Ca2ZnH6 (space group #225) by r²SCAN → cell volume (Z = 4) 359.3 Å³
In (indium metal) (space group #64) by GGA-PBE → volume of the unit cell 245.8 Å³, number of atoms in the cell 8
2H-copper indium oxide (space group #194) by PET-MAD-S 1.6 (machine-learned potential) → conventional cell volume 109.2 Å³, number of formula units Z 2
MgZrIrTl (space group #216) by r²SCAN → unit-cell volume 292.7 Å³, number of atoms in the cell 16
stannite CZGeS by GGA-PBEsol → unit cell volume 291.3 Å³, number of formula units Z 2
IrRuSi2 (space group Pmn21) by MACE-MPA-0 (machine-learned potential) → volume of the unit cell (Z = 2) 112.0 Å³
HfZrCu2Sn8Sb4 (space group I4/mmm) by r²SCAN → cell volume V 790.1 Å³, number of formula units Z 2
Sr2SnSe5 (space group #18) by r²SCANh → unit cell volume (64 atoms) 1769 Å³
Ba2GeP2 (space group #14) by r²SCAN+rVV10 → unit cell volume 588.0 Å³, number of atoms in the cell 20
Sc2Se3 (scandium sesquiselenide) (space group #11) by LDA → unit cell volume (Z = 2) 227.7 Å³
LiAuH2S2 (space group Pm) by r²SCAN → cell volume (Z = 1) 98.32 Å³
rock-salt lead monoselenide (space group #225) by revPBE → unit cell volume (8 atoms) 245.9 Å³